Calculated properties

Within HSEsol, triclinic Li7NbO6 (space group No. 1) is found to have a calculated direct band gap of 5.76 eV, a calculated E_gap with SO coupling of 5.55 eV, a density of 3.24 g/cm3 and an energy above the convex hull of competing phases of 21 meV/atom.

orthorhombic PdWO4 (space group No. 63) (no spin) was studied in r2SCANh, where its calculated direct band gap equals 1.53 eV and its density equals 7.05 g/cm3.

Within GW (G₀W₀@r2SCAN), wolframite InTaO4 (space group P2/c) is found to have a calculated direct band gap of 5.91 eV, a VBM quasiparticle weight Z of 0.77, a spectral weight of the quasiparticle peak at the CBM of 0.82, a calculated E_gap with SO coupling of 5.70 eV and a calculated direct band gap with SOC of 5.90 eV.

Within HSE06 hybrid DFT, orthorhombic YBi2IrO8 (space group No. 65) is found to have a calculated direct band gap of 0.64 eV.

Within r2SCAN meta-GGA, Mg2PdF8 (space group C2/m) is found to have a calculated direct band gap of 2.41 eV.

RbKCuF6 (space group P312) was studied in HSE06 hybrid DFT, where its calculated direct band gap equals 2.06 eV.

monoclinic KGdSiS4 (space group No. 4) was studied in HSE06 hybrid DFT, where its calculated direct band gap equals 3.85 eV.

rhombohedral LiPuS2 (space group No. 166) was studied in HSE06 hybrid DFT, where its calculated direct band gap equals 2.08 eV.